BaSnF6 (space group Fm-3m, cubic) by DFT-HSE06 => computed smallest direct gap 8.134 eV
TaOAt2 (space group C2/m, monoclinic) by r2SCAN+rVV10 => electron mass (at 6° from c) 0.65 m_e, electron mass (along b) 0.70 m_e, electron mass (at 6° from the normal to the bc plane) 3.4 m_e
K2PdF5 (space group P4/mmm, tetragonal) by r2SCAN shifted to the HSE06 gap => computed onset above band gap 0.01 eV, onset of direct absorption at 10 per μm 2.83 eV, direct absorption at 589 nm 0.00 per μm, efficiency of an ideal solar cell 0.5 μm thick by direct absorption 6.8 %
LiOsO3 (space group R-3c, rhombohedral) by DFT-r2SCAN => electrons per atom (filled shells, Os 5d) 5.3, band centre from the valence band top (filled shells, Os 5d) -4.57 eV, electrons per atom (filled shells, O 2p) 5.0, band centre from the valence band top (filled shells, O 2p) -4.48 eV
BaSrSn4 (space group P2/m, monoclinic) by DFT-r2SCAN => shear modulus 21.8 GPa, Young's modulus 54.8 GPa, Poisson ratio 0.26, density 5.61 g/cm³, hydrostatic bulk modulus 36.7 GPa, universal anisotropy index 1.8
Mg2Pd6Cu (space group P4_2/mnm, tetragonal) by DFT-r2SCAN => volume 14.8 Å³ per atom
Dy on CdTe(001) by DFT-r2SCAN => interface energy -1.86 J/m²
C16H8Br6IS12 (space group P-1, triclinic) by r2SCAN+rVV10 => field gradient Vzz (I) 159 ×10²¹ V/m², field gradient's asymmetry (I) 0.04, quadrupole coupling size (I) 2645 MHz, highest NQR line (I) 793 MHz
Rh3Ni5 (space group Cmmm, orthorhombic) by MACE-MPA-0 (machine-learned potential) => lowest optical phonon at the zone centre (negative if imaginary) 103.3 cm⁻¹
ZnSiAsP (space group Cc, monoclinic), As-site O (OAs) by r2SCAN with HSE06 band edges => transition level above valence band (+1/-1) 1.35 eV, transition level below conduction band (+1/-1) 0.46 eV
Ca4TiN4 (space group P-1, triclinic), Ca-site La (LaCa), Wyck. 2i, x/a = 0.26, y/b = 0.77, z/c = 0.52 by r2SCAN with HSE06 band edges (remark: further charges may be stable) => unpaired electrons (charge +1) 0.00, unpaired electrons (charge 0) 1
ZnCdGeSe4 (space group I-4) by DFT-r2SCAN (remark: doubtful) => hole mass (harmonic mean over directions) 0.796 m_e
Sn5Se7 (space group C2/m, monoclinic) by DFT-r2SCAN (remark: without scattering by electrons) => lattice thermal conductivity along a at 300 K by the Boltzmann equation in r2SCAN 0.49 W/(m K), lattice thermal conductivity along b at 300 K by the Boltzmann equation in r2SCAN 1.72 W/(m K), lattice thermal conductivity along c at 300 K by the Boltzmann equation in r2SCAN 0.36 W/(m K), mean lattice thermal conductivity with one isotope of each element at 300 K by the Boltzmann equation in r2SCAN 0.86 W/(m K), lattice thermal conductivity in its best direction at 300 K by the Boltzmann equation in r2SCAN 1.72 W/(m K)
Sr2NF (space group R-3m, rhombohedral) by DFT-r2SCAN => rms displacement at 298 K (Sr, c) 0.088 Å, rms displacement at 298 K (Sr, perpendicular to c) 0.086 Å, rms displacement at 298 K (N, c) 0.103 Å, rms displacement at 298 K (N, perpendicular to c) 0.087 Å, rms displacement at 298 K (F, c) 0.118 Å, rms displacement at 298 K (F, perpendicular to c) 0.141 Å
Be6SiO8 (space group Pmn2_1, orthorhombic), temperature: 300 by DFT-r2SCAN => lattice thermal conductivity along c at 300 K by the Boltzmann equation in r2SCAN 120.11 W/(m K)
LuNi4Au (space group F-43m, cubic) by DFT-PBEsol => formation energy -0.41 eV per atom